Simulation summary

La3Mg7Pd4 in C2/m / r2SCAN / maximum ρλ over the transport axes 34.0 ×10⁻¹⁶ Ω m²
Ca4Ni3Bi8 in P-4m2 / r2SCAN+rVV10 / D(EF) with spin-orbit interaction 0.62 per eV per atom
Sc5Rh4Si6 in Immm / r2SCAN / L* value 73 / redness (a*) -2 / CIELAB yellow-blue coordinate b* -3 / C* value in CIELAB color space 3
SmPtSn in P-62m / r2SCAN / Drude plasma frequency 2.68 eV / vF,rms 4.65 ×10⁵ m/s / bulk resistivity × electron mean free path 32.6 ×10⁻¹⁶ Ω m² / plasma frequency along the direction where it is lowest 2.14 eV / maximum plasma frequency 3.53 eV / best-axis ρλ 18.7 ×10⁻¹⁶ Ω m²
MgRh2Ir in Imm2 / r2SCAN / maximum ρλ over the transport axes 19.7 ×10⁻¹⁶ Ω m²
Nb6VRh in I4/mmm / r2SCAN / DOS at EF 0.73 per eV per atom
magnesium carbonate (MgCO3) in P321, at 600 K / r2SCAN / frequency below which phonons contribute 50% of κL 129 cm^-1 / frequency below which phonons contribute 90% of κL 254 cm^-1
YNi2Ga3 in P6/mmm / r2SCAN / partial DOS of Y 4d states at EF per eV and Y atom 0.65 / partial DOS of Ni 3d states at EF per eV and Ni atom 0.68 / partial DOS of Ga 4s states at EF per eV and Ga atom 0.023 / partial DOS of Ga 4p states at EF per eV and Ga atom 0.38
Cu3Au-type Sc3In / r2SCAN / interband ε2 at 3 eV 8.3 / interband ε2 at 5 eV 6.3
TiTa2Ru5Al2 in P4/mmm / SOGGA / density of states within about 0.2 eV of the Fermi energy 0.352 states/eV per atom
Y2Zr2N3 in C2/m / r2SCAN / mass per unit volume 6.16 g/cm³ / energy relative to competing phases 41 meV per atom / total DOS at the Fermi energy 0.34 per eV per atom
NaAg2YF6 in C2/m / HSE06 / calculated bandgap 4.39 eV
Y2As4O9 in P-1 / HSE06 / electronic dielectric constant 3.67 / optical index n 1.92 / birefringence Δn 0.080 / reflectance R (hν < Eg) 0.099 / electronic contribution to the polarizability 24.9 Å³ per formula unit
YAsSe in Pnma / r2SCAN (remark: may be too low, without LO-TO splitting) / phonon cut-off frequency ν_max 230 cm^-1
magnesium nitride (Mg3N2) in Ia-3, Li_i center, in the growth that favours it most / r2SCAN with HSE06 band edges / defect formation enthalpy with the Fermi energy at midgap -0.45 eV
Zr2GaC in P63/mmc / r2SCAN / rigidity modulus 94.7 GPa / Young's modulus (Y) 231 GPa / Poisson's ratio ν 0.22 / mass per unit volume 6.45 g/cm³ / bulk modulus under hydrostatic loading 136 GPa / universal anisotropy index A^U 0.05
SrSi6N8 in Imm2, N vacancy, site 4c at 0.21 0 0.56 / r2SCAN with HSE06 band edges (remark: further charges may be stable) / charge-state transition level (1-/2-) referenced to the VBM 4.22 eV / charge-state transition level (1-/2-) under the CBM 0.23 eV
Hf2Pt2S3Se5 in Cm, two-dimensional structure, 2 layers / PET-OMat-S+D3(BJ) (machine-learned potential) / cleavage energy Ecl 0.48 J/m^2
AgIn2Ga5 in P2_1/m / r2SCAN / Drude plasma frequency 5.97 eV / vF,rms 8.41 ×10⁵ m/s / bulk resistivity × electron mean free path 12.8 ×10⁻¹⁶ Ω m² / plasma frequency along the direction where it is lowest 4.70 eV / maximum plasma frequency 7.04 eV / best-axis ρλ 9.78 ×10⁻¹⁶ Ω m²
SrPd4Bi2 in P4_2/mnm / r2SCAN / D(EF) with spin-orbit interaction 0.45 per eV per atom
Mg(NH3)2Br2 in Pnma / r2SCAN+rVV10 / shortest N–H distance 1.02 Å / shortest Mg–N distance 2.13 Å / shortest H–Br distance 2.68 Å
Al2O3 with a crystalline Mo3Cd overlayer, with 4.5 interfacial O atoms per nm² / r2SCAN (remark: a learned potential made the glass; this method failed its lab check) / effective workfunction Φ_eff 4.559 eV
Li4PbMnO6 in C2 / r2SCAN+U shifted to the HSE06 gap / refractive index n (λ → ∞) 2.12 / electronic dielectric constant 4.48 / 589 nm refractive index 2.20 / zero-frequency electronic birefringence Δn(0) 0.124 / birefringence Δn at 589 nm 0.143 / Abbe coefficient 18
BeZnSi2P4 in I-4, Ni_Zn center / r2SCAN with HSE06 band edges / charge-state transition level (1+/0) referenced to the VBM 0.36 eV / charge-state transition level (1+/0) under the CBM 1.61 eV / charge-state transition level (0/1-) referenced to the VBM 1.19 eV / charge-state transition level (0/1-) under the CBM 0.78 eV / charge-state transition level (1-/2-) referenced to the VBM 1.90 eV / charge-state transition level (1-/2-) under the CBM 0.07 eV